Calculated properties

crystal & symmetry & system & theory & remark & top optical phonon [cm⁻¹] \\
\hline
CaLaIr & No. 156 & lattice fixed to that of SrLaIr & DFT-HSE06 & without LO-TO splitting & 164 \\